cubic SrLa₂Se₄ (Fd3̄m) / r²SCAN+rVV10 / electrons per atom (filled shells, La 5d): 1.7 / electrons per atom (filled shells, La 4f): 0.2 / band centre from the valence band top (filled shells, La 4f): -0.55 eV / electrons per atom (filled shells, Se 4p): 4.9 / band centre from the valence band top (filled shells, Se 4p): -1.05 eV
RbLiSnO2 (C2/m) / r²SCAN+rVV10 / electrons per atom (filled shells, Rb 4p): 5.9 / band centre from the valence band top (filled shells, Rb 4p): -10.65 eV / electrons per atom (filled shells, Sn 5s): 1.4 / band centre from the valence band top (filled shells, Sn 5s): -4.50 eV / electrons per atom (filled shells, Sn 5p): 1.4 / band centre from the valence band top (filled shells, Sn 5p): -2.29 eV
monoclinic Ba₃Mg₂Ga₄ (C2/m) / DFT-r2SCAN / electrons per atom (filled shells, Ba 5p): 6.0 / band centre from the Fermi level (filled shells, Ba 5p): -14.04 eV / electrons per atom (filled shells, Ga 4s): 1.4 / band centre from the Fermi level (filled shells, Ga 4s): -5.92 eV / electrons per atom (filled shells, Ga 4p): 3.0 / band centre from the Fermi level (filled shells, Ga 4p): -1.71 eV
Sc3AsS2 (P-3m1) / DFT-r2SCAN / electrons per atom (filled shells, Sc 3d): 1.9 / band centre from the Fermi level (filled shells, Sc 3d): -3.50 eV / electrons per atom (filled shells, As 4s): 1.6 / band centre from the Fermi level (filled shells, As 4s): -11.60 eV / electrons per atom (filled shells, As 4p): 4.1 / band centre from the Fermi level (filled shells, As 4p): -3.42 eV
C2H8Br3CdN (P21/c) / r²SCAN+rVV10 / electrons per atom (filled shells, C 2p): 3.1 / band centre from the valence band top (filled shells, C 2p): -4.78 eV / electrons per atom (filled shells, Br 4p): 5.7 / band centre from the valence band top (filled shells, Br 4p): -1.04 eV
orthorhombic ScZrTi (Cmcm) / DFT-r2SCAN / electrons per atom (filled shells, Sc 3d): 1.9 / band centre from the Fermi level (filled shells, Sc 3d): -0.92 eV / electrons per atom (filled shells, Zr 4d): 3.2 / band centre from the Fermi level (filled shells, Zr 4d): -1.25 eV / electrons per atom (filled shells, Ti 3d): 2.9 / band centre from the Fermi level (filled shells, Ti 3d): -1.10 eV
monoclinic Rb₂Al₂P₂O (C2/m) / DFT-r2SCAN / electrons per atom (filled shells, Rb 4p): 6.0 / band centre from the valence band top (filled shells, Rb 4p): -11.23 eV / electrons per atom (filled shells, Al 3p): 1.5 / band centre from the valence band top (filled shells, Al 3p): -4.75 eV / electrons per atom (filled shells, P 3p): 4.3 / band centre from the valence band top (filled shells, P 3p): -1.57 eV
hexagonal NaCdBi (P6₃mc) / r²SCAN+rVV10 / electrons per atom (filled shells, Cd 4d): 10 / band centre from the Fermi level (filled shells, Cd 4d): -9.37 eV / electrons per atom (filled shells, Bi 6s): 1.9 / band centre from the Fermi level (filled shells, Bi 6s): -11.11 eV / electrons per atom (filled shells, Bi 6p): 4.5 / band centre from the Fermi level (filled shells, Bi 6p): -2.40 eV
monoclinic Hf₄Nb₂C₃S₃ (C2/c) / DFT-r2SCAN / electrons per atom (filled shells, Hf 5d): 3.0 / electrons per atom (filled shells, Nb 4d): 4.1 / band centre from the Fermi level (filled shells, Nb 4d): -3.72 eV / electrons per atom (filled shells, C 2p): 3.3 / band centre from the Fermi level (filled shells, C 2p): -4.34 eV / electrons per atom (filled shells, S 3p): 4.6
tetragonal CaLaPt (P4/mmm) / DFT-r2SCAN / electrons per atom (filled shells, La 5d): 2.3 / band centre from the Fermi level (filled shells, La 5d): -2.36 eV / electrons per atom (filled shells, La 4f): 0.2 / band centre from the Fermi level (filled shells, La 4f): -2.56 eV / electrons per atom (filled shells, Pt 5d): 9.1 / band centre from the Fermi level (filled shells, Pt 5d): -3.63 eV
tetragonal Zr₄PdGa (I422) / DFT-r2SCAN / electrons per atom (filled shells, Ga 4p): 2.6 / band centre from the Fermi level (filled shells, Ga 4p): -2.32 eV
tetragonal Ca₂Cu₄AuAs₃ (P4̄m2) / DFT-r2SCAN / electrons per atom (filled shells, Cu 3d): 9.8 / band centre from the Fermi level (filled shells, Cu 3d): -3.18 eV / electrons per atom (filled shells, Au 5d): 9.7 / band centre from the Fermi level (filled shells, Au 5d): -4.99 eV / electrons per atom (filled shells, As 4s): 1.7 / band centre from the Fermi level (filled shells, As 4s): -11.54 eV
monoclinic Cs₂InPuBr₆ (P2₁/c) / r²SCAN+U / electrons per atom (filled shells, Pu 5f): 5.3 / band centre from the valence band top (filled shells, Pu 5f): -0.82 eV / electrons per atom (filled shells, Br 4p): 5.5 / band centre from the valence band top (filled shells, Br 4p): -2.22 eV
orthorhombic Bi₄O₄I₃Cl (Amm2) / r²SCAN+rVV10 / electrons per atom (filled shells, Bi 6s): 1.8 / band centre from the valence band top (filled shells, Bi 6s): -9.14 eV / electrons per atom (filled shells, Bi 6p): 1.5 / band centre from the valence band top (filled shells, Bi 6p): -3.99 eV / electrons per atom (filled shells, O 2p): 5.0 / band centre from the valence band top (filled shells, O 2p): -3.43 eV
monoclinic Ta₂WTe₆ (C2/m) / r²SCAN+rVV10 / electrons per atom (filled shells, Te 5p): 4.2 / band centre from the Fermi level (filled shells, Te 5p): -3.29 eV
tetragonal Ta₈Nb₂₁ (I4/m) / DFT-r2SCAN / electrons per atom (filled shells, Ta 5d): 3.9 / band centre from the Fermi level (filled shells, Ta 5d): -1.69 eV / electrons per atom (filled shells, Nb 4d): 4.3 / band centre from the Fermi level (filled shells, Nb 4d): -1.65 eV
monoclinic C₁₈H₁₄N₄S₃ (C2/c) / r²SCAN+rVV10 / electrons per atom (filled shells, C 2p): 2.7 / band centre from the valence band top (filled shells, C 2p): -5.84 eV / electrons per atom (filled shells, H 1s): 0.6 / band centre from the valence band top (filled shells, H 1s): -6.28 eV / electrons per atom (filled shells, N 2p): 3.3 / band centre from the valence band top (filled shells, N 2p): -5.33 eV
tetragonal Ca₅Cu₂Au (I4/mcm) / DFT-r2SCAN / electrons per atom (filled shells, Cu 3d): 9.9 / band centre from the Fermi level (filled shells, Cu 3d): -3.07 eV / electrons per atom (filled shells, Au 5d): 9.9 / band centre from the Fermi level (filled shells, Au 5d): -4.61 eV
orthorhombic Ca₂Ir₂Cu (Immm) / DFT-r2SCAN / electrons per atom (filled shells, Ir 5d): 8.3 / band centre from the Fermi level (filled shells, Ir 5d): -2.90 eV / electrons per atom (filled shells, Cu 3d): 9.8 / band centre from the Fermi level (filled shells, Cu 3d): -3.03 eV